Task: estimate the r²SCAN+U result for CoNa3F6 [R-3] (spin polarisation off).
Answer: density 3.19 g/cm³